Task: estimate the PBE+U result for Tb2EuNi2 in C2/m.
Answer: unit cell volume (20 atoms) 486.4 Å³

Q: What does PET-OMat-S (machine-learned potential) give for CsMn2P2 in I4/mmm?
A: The unit cell volume (Z = 2) is 217.0 Å³.

Q: What does DFT (PBEsol) give for La2Mn2Al2C in C2/m?
A: The unit cell volume is 263.6 Å³ and the number of formula units Z is 2.

Q: What does DFT (PBEsol) give for LaI3 in Fm-3m?
A: The unit cell volume (16 atoms) is 521.6 Å³.

Q: What does DFT (PBEsol) give for Ca2CdAsBi in Cmc21?
A: The unit cell volume (Z = 4) is 541.7 Å³.

Q: What does r2SCAN meta-GGA give for Sc4MgIn3 in Pmma?
A: The unit cell volume is 357.8 Å³ and the number of atoms in the cell is 16.

Task: estimate the r2SCAN+D3(BJ) result for KLiSe in P4/nmm.
Answer: unit cell volume 141.7 Å³ and number of formula units Z 2

Task: estimate the DFT (PBEsol) result for Be2ThB2O7 in Pmn21.
Answer: unit cell volume 199.2 Å³ and number of atoms in the cell 24

Q: What does r2SCAN+rVV10 give for CaRh2Ge2 in I4/mmm?
A: The unit cell volume is 176.5 Å³, the number of atoms in the cell is 10 and the volume per atom is 17.65 Å³.

Q: What does r2SCAN meta-GGA give for MoPd4Pt5 in P4/mmm?
A: The unit cell volume is 150.8 Å³ and the number of formula units Z is 1.

Task: estimate the r2SCAN+D3(BJ) result for C26H10N4 in P-1 (remark: doubtful: two programs disagree under rVV10).
Answer: unit cell volume 433.2 Å³, number of atoms in the cell 40 and volume per atom 10.83 Å³

Q: What does DFT (PBEsol) give for Au3Al in Immm?
A: The unit cell volume (Z = 2) is 131.7 Å³.

Q: What does DFT (PBE) give for rutile PtO2 in P42/mnm?
A: The unit cell volume is 67.56 Å³, the number of formula units Z is 2 and the volume per atom is 11.26 Å³.

Task: estimate the r2SCAN0 result for LiTaO2 in P63/mmc.
Answer: unit cell volume 74.64 Å³ and number of atoms in the cell 8

Task: estimate the r2SCAN+D4 result for Ra2SO in Imm2.
Answer: unit cell volume 475.7 Å³ and number of atoms in the cell 16

Task: estimate the r2SCAN meta-GGA result for Ga2BAs3 in P3m1.
Answer: unit cell volume (Z = 1) 118.4 Å³ and volume per atom 19.74 Å³